Calculated properties

We ran r²SCAN+rVV10 with HSE06 band edges on a vacancy on the Se sublattice in rocksalt lead monoselenide [Fm-3m] (remark: further charges may be stable) and found that its zero phonon line (hole capture at charge +1) is 0.39 eV, its relaxation energy (hole capture at charge +1) is 0.27 eV, its mean phonon energy (hole capture at charge +1) is 10 meV, its lower bound on the Huang Rhys factor (hole capture at charge +1) is 28.4 and its classical barrier to nonradiative capture (hole capture at charge +1) is 0.01 eV.
We ran r2SCAN on the (100) surface of Ba4Pb3Ti4Nb4O24 [P-43m] and found that its surface energy is 0.94 J/m2.
When CsCO2N6 [P21/c] is calculated with r2SCAN, the elastic constant (C11) is 24.5 GPa, the elastic constant (C12) is 12.3 GPa, the elastic constant (C13) is 15.8 GPa, the elastic constant (C22) is 18.7 GPa, the elastic constant (C23) is 3.8 GPa and the elastic constant (C33) is 24.5 GPa.
We ran PET-OMat-S (machine-learned potential) on ScCuAg [I4mm] and found that its volume is 17.1 Å³/atom.
When TiBr2 [P-3m1] is calculated with revPBE (remark: in its own antiferromagnetic order), the magnetic moment is 0.00 μB/atom.
When TbPdSb2 [P4/nmm] is calculated with r2SCAN, the formation energy is -0.89 eV/atom.
We ran r2SCAN on Zr4GaAsN2 [P-6m2] and found that its reflectance (450 nm) is 57 %, its reflectance (550 nm) is 51 %, its reflectance (633 nm) is 53 % and its reflectance (650 nm) is 53 %.
When a neutral Hg-on-Zn antisite in ordered Cd0.25Hg0.25Zn0.5S [P-42m] (32-atom cell, chemical potentials of the pure elements) is calculated with PBEsol, the formation energy is 1.31 eV.
When Sc6Ir7Al16 [Fm-3m] is calculated with r2SCAN, the electrons per atom (filled shells, Sc 3d) is 1.8, the band centre from the Fermi level (filled shells, Sc 3d) is -2.03 eV, the electrons per atom (filled shells, Ir 5d) is 8.2, the band centre from the Fermi level (filled shells, Ir 5d) is -3.53 eV, the electrons per atom (filled shells, Al 3p) is 2.3 and the band centre from the Fermi level (filled shells, Al 3p) is -4.03 eV.
We ran r²SCAN+rVV10 shifted to the HSE06 gap on C16H12Cl2OS [P21] and found that its refractive index at 589 nm (along b) is 1.70, its refractive index at 589 nm (at 20° from a) is 1.95 and its refractive index at 589 nm (at 27° from c) is 3.48.
When La2CuSn2 [C2/m] is calculated with r2SCAN, the states at the Fermi level is 0.34 per eV per atom.
We ran r2SCAN on Y3Mg3CuZnAl [P-6] and found that its states at the Fermi level per eV per atom of its element (Y 4d) is 1.12, its states at the Fermi level per eV per atom of its element (Cu 3d) is 0.042, its states at the Fermi level per eV per atom of its element (Zn 3d) is 0.012 and its states at the Fermi level per eV per atom of its element (Al 3p) is 0.48.